[mBEEF] La3Co2In4 (space group P3): density of states within about 0.4 eV of the Fermi energy = 0.792 states/eV per atom
[DFT-PBEsol] Pt3Au (space group P4/mmm): density of states within about 0.4 eV of the Fermi energy = 1.220 states/eV per atom
[AM05] Ba2CoAgN (space group P4/mmm): density of states within about 0.4 eV of the Fermi energy = 0.519 states/eV per atom
[BLYP] TiAu2 (space group I4/mmm): density of states within about 0.4 eV of the Fermi energy = 0.689 states/eV per atom, spin polarization near the Fermi level = 30.40 %, largest single-site spin moment (m_max) = 0.381 Bohr magnetons